Q: What does rVV10 give for C10H10Br2CdN6O2 (No. 2)?
A: The bulk modulus is 20 GPa.

Task: estimate the r²SCAN result for Hf2TiGe2 (No. 127).
Answer: mean energy of a set of vacancies 2.53 eV

Task: estimate the WC result for InAuNiSn (No. 156).
Answer: density of states within about 0.2 eV of the Fermi level 0.518 states/eV per atom and mean Fermi velocity 7.388 10⁵ m/s

Task: estimate the r²SCAN result for Na4ZnP6O18·6H2O (No. 2).
Answer: mean Bader basin volume (Na) 9.0 Å³, mean Bader basin volume (Zn) 8.6 Å³, mean Bader basin volume (H) 1.8 Å³, mean Bader basin volume (P) 2.9 Å³ and mean Bader basin volume (O) 17.4 Å³